tetragonal Sr2Cu4AgGe3 in P-4m2 / r2SCAN / DOS(E_F): 0.36 per eV per atom
cubic ZnGaCr4S8 in F-43m / r2SCAN / DOS(E_F): 0.35 per eV per atom
cubic LaMg3 in Fm-3m / r2SCAN / DOS(E_F): 0.47 per eV per atom
tetragonal Ti2MoPt in P4/mmm / r2SCAN / DOS(E_F): 0.52 per eV per atom
tetragonal La2MgCoAl in P4/mmm / r2SCAN / DOS(E_F): 0.86 per eV per atom
cubic SrCa12Zn6 in Im-3 / r2SCAN / DOS(E_F): 0.76 per eV per atom
monoclinic YPt3Si2 in C2/m / r2SCAN / DOS(E_F): 0.46 per eV per atom
orthorhombic LaRhPt4 in Cmmm / r2SCAN / DOS(E_F): 0.53 per eV per atom